DFT results

## Fe2PdNi5 (Pbam)
PBEsol results
remark: another spin order may be lower
magnetic moment per formula unit: 9.41 μB

## VTe₄ (P4/mcc)
r²SCAN+rVV10 results
magnetic moment per formula unit: 0.00 μB

## CuNiF5 (Immm)
r²SCAN+U results
magnetic moment per formula unit: 0.00 μB

## Cu₂VHfGe₄ (P4mm)
r²SCAN results
magnetic moment per formula unit: 0.07 μB

## In₆Bi₇AcBa₁₄O₄₂ (R-3)
r²SCANh results
magnetic moment per formula unit: 0.00 μB

## Zn2CrNi3O8 (R-3m)
PBE+U results
remark: another spin order may be lower
magnetic moment per formula unit: 6.01 μB

## Cd₂FeMn₇Ta₂ (Pm)
r²SCAN results
remark: another spin order may be lower
magnetic moment per formula unit: 14.26 μB

## PbCo (P-3)
r²SCAN results
remark: the magnetic order is undecided
magnetic moment per formula unit: 1.73 μB

## V₂MgI₆ (C2/m)
r²SCAN+D3(BJ) results
remark: other calculations of this phase find no net moment
magnetic moment per formula unit: 6.00 μB

## InGaN2 (Pna21)
r²SCAN+rVV10 results
magnetic moment per formula unit: 0.00 μB

## MgNiCo2O6 (P-1)
r²SCAN+U results
magnetic moment per formula unit: 0.00 μB

## Co₄W₄B₃C (Pm)
r²SCAN results
magnetic moment per formula unit: 0.00 μB

## Fe₉S₈ (Fm-3m)
r²SCAN results
magnetic moment per formula unit: 0.00 μB

## GaAg₃I₄ (P1)
r²SCAN+rVV10 results
magnetic moment per formula unit: 0.00 μB

## Tl2PbF4 (I4/mmm)
PBE results
magnetic moment per formula unit: 0.00 μB

## neptunium tetrabromide (P2/c)
r²SCAN+rVV10 results
magnetic moment per formula unit: 3.0 μB

## Ge₃TeO₉ (P2₁/c)
r²SCAN results
magnetic moment per formula unit: 0.00 μB

## Li₂B₃O₄F₃ (P2₁2₁2₁)
r²SCAN+rVV10 results
magnetic moment per formula unit: 0.00 μB

## TaHfKRbON₃ (R3m)
r²SCAN results
magnetic moment per formula unit: 0.00 μB

## Ti₂NiO₅ (Cmcm)
r²SCAN+U results
magnetic moment per formula unit: 0.00 μB

## In₃AgFe₂ (P4/mmm)
PBEsol results
remark: another spin order may be lower
magnetic moment per formula unit: 4.12 μB

## SnCs₂SbAs (Ima2)
r²SCAN results
magnetic moment per formula unit: 0.00 μB

## In₃ClF₂ (R3)
r²SCAN+rVV10 results
magnetic moment per formula unit: 0.00 μB

## LiRhIn2 (Fm-3m)
r²SCAN results
magnetic moment per formula unit: 0.00 μB

## YInTe3 (R3m)
r²SCAN results
magnetic moment per formula unit: 0.00 μB

## NbKTe₂ (P6₃/mmc)
r²SCAN results
magnetic moment per formula unit: 0.00 μB

## CoPaGe (Pnma)
r²SCAN results
magnetic moment per formula unit: 0.00 μB

## Co8Au (I4/mmm)
PBEsol results
magnetic moment per formula unit: 13.05 μB

## NaReO4 (I41/a)
r²SCAN results
magnetic moment per formula unit: 0.00 μB

## Be₂ZnN₂ (R-3m)
r²SCANh results
magnetic moment per formula unit: 0.00 μB

## TiGd₃O (P-4m2)
PBEsol results
remark: doubtful
magnetic moment per formula unit: 0.00 μB

## YFeBC (Pmc21)
r²SCAN results
magnetic moment per formula unit: 2.05 μB